1. monoclinic Mg3PdGa3 in C2/m, (20-1) slab, Mg-terminated, with Mg and Mg beneath: r2SCAN meta-GGA direction-averaged surface stress (tensile positive) 0.8 N/m
2. triclinic C30H26Cu3N4O10 in P-1, (11-1) slab, terminated by H (out of C2H2), with COH3 (out of C2O3H4), H, CO2H (out of C2O3H4), 2 C, O, CuH, H, C2H (out of C2H2) and C3NH beneath: r2SCAN+rVV10 direction-averaged surface stress (tensile positive) 0.1 N/m